Simulation summary

orthorhombic Ti2V10Ga3Sb (Pmmm), double counting: fixed, bands: pbesol, kelvin: 600 / PBEsol+DMFT at 600 K with a fixed double counting, paramagnetic / paramagnet's gap by DMFT 0.0 eV / mass enhancement by DMFT 1.47 / electronic heat capacity coefficient γ by DMFT, per formula unit 109.4 mJ/(mol K²) / paramagnet's largest lasting local moment along one axis by DMFT 0.60 μB / largest instantaneous local moment along one axis by DMFT 2.02 μB
cubic MgNi4Sb (F-43m) / r2SCAN / mean Bader basin volume (Mg) 5.3 Å³ / mean Bader basin volume (Ni) 13.2 Å³ / mean Bader basin volume (Sb) 20.9 Å³